Lu2IBr5 [F222] / DFT (r2SCAN) / volume of the conventional unit cell 3064 Å³ / number of formula units Z 8 / volume per atom 47.88 Å³
Nb4FeSi [P4/mcc, No. 124] / DFT (r2SCAN) / volume of the conventional unit cell 194.2 Å³ / number of atoms in the cell 12
In4SnSb [P4mm, No. 99] / hybrid DFT (HSE06) / volume of the conventional unit cell 167.4 Å³ / number of atoms in the cell 6
TaNbAs2P2 [Pm, No. 6] / DFT-PBEsol / volume of the conventional unit cell 199.5 Å³ / number of atoms in the cell 12 / volume per atom 16.62 Å³